Computed values

At the r2SCAN + spin-orbit coupling level, Ge3AsP2 (C2/m, no. 12) (remark: The undoped crystal's own electrons and holes change the coefficient by 10 μV/K or more up to 10¹⁹ per cm³ at 900 K, and the second set's often at heavier doping and lower temperature too. Those values hang on the gap, and on giving electrons and holes the same relaxation time. r2SCAN usually makes a gap too narrow. HSE06 gives these bands a gap of 1.07 eV) shows an intrinsic carrier density at 600 K of 4.6e+16 cm^-3 and an intrinsic carrier density at 900 K of 1.1e+18 cm^-3.
According to r2SCAN + spin-orbit coupling, La4Te3S4 (C2/m, no. 12) has an intrinsic carrier density at 900 K of 3.4e+15 cm^-3.
At the HSE06 + spin-orbit coupling level, InTe (R-3m, no. 166) shows an intrinsic carrier density at 600 K of 7.3e+15 cm^-3 and an intrinsic carrier density at 900 K of 2.2e+17 cm^-3.
At the r2SCAN + spin-orbit coupling level, vacancy-ordered double perovskite Rb2TiBr6 shows an intrinsic carrier density at 900 K of 4.7e+16 cm^-3.